Calculated properties

Calculations on Br_i in amorphous SiO (atomic ratio Si:O = 33.3:66.7) (site-averaged) with r²SCAN (remark: the same calculation in HSE06 failed its lab check; a learned potential made the glass) yield a trap level Et − Ev (0/1+) of 0.84 eV and a trap level Et − Ev (1-/0) of 3.04 eV.

Calculations on Zr_i in RbZr2(PO4)3 [R-3c] with HSE06 (remark: further charges may be stable) yield a trap level Et − Ev (3+/4+) of 2.78 eV, a trap depth Ec − Et (3+/4+) of 3.55 eV, a trap level Et − Ev (2+/3+) of 4.19 eV, a trap depth Ec − Et (2+/3+) of 2.14 eV, a trap level Et − Ev (1+/2+) of 4.20 eV and a trap depth Ec − Et (1+/2+) of 2.12 eV.

With r2SCAN with HSE06 band edges, we obtain for V_O in scheelite-type HfGeO4 (remark: further charges may be stable) a trap level Et − Ev (0/2+) of 2.79 eV and a trap depth Ec − Et (0/2+) of 3.43 eV.

Calculations on a complex of substitutional gold and an interstitial vanadium atom in c-Si with HSE06 yield a trap level Et − Ev (1+/2+) of 0.10 eV, a trap depth Ec − Et (1+/2+) of 1.05 eV, a trap level Et − Ev (0/1+) of 0.30 eV, a trap depth Ec − Et (0/1+) of 0.84 eV, a trap level Et − Ev (1-/0) of 0.72 eV and a trap depth Ec − Et (1-/0) of 0.43 eV.

With r2SCAN with HSE06 band edges, we obtain for Al_Zr in orthorhombic-I ZrO2 [Pbca] a trap level Et − Ev (1+/2+) of 1.03 eV, a trap depth Ec − Et (1+/2+) of 4.35 eV, a trap level Et − Ev (1-/1+) of 1.40 eV and a trap depth Ec − Et (1-/1+) of 3.98 eV.

Calculations on Cu_i in amorphous GaO (atomic ratio Ga:O = 40:60) (site-averaged) with r²SCAN (remark: the same calculation in HSE06 failed its lab check; a learned potential made the glass) yield a trap level Et − Ev (2+/3+) of -0.47 eV, a trap level Et − Ev (1+/2+) of 1.19 eV and a trap level Et − Ev (1-/1+) of 3.19 eV.

Calculations on Mg_Ga in AgMgGaSe3 [Cm] with r2SCAN+rVV10 with HSE06 band edges (remark: further charges may be stable) yield a trap level Et − Ev (1-/0) of 0.36 eV and a trap depth Ec − Et (1-/0) of 0.94 eV.

With r2SCAN+rVV10 with HSE06 band edges, we obtain for Se_Si in Ba2SiSe4 [P2_1/m] (remark: further charges may be stable) a trap level Et − Ev (4-/2-) of 2.27 eV and a trap depth Ec − Et (4-/2-) of 0.98 eV.